Within HSE06+D3, trigonal Ti3SO5 [P31m] is found to have a volume of 14 Å³/atom. Within DFT (r2SCAN), GaAl3P3As [Pmm2] is found to have a volume of 21 Å³/atom.